Calculated properties

## Ti2Fe2Rh2SiAl in P-4m2
HSE03 results
net spin moment: 0.12 μB per atom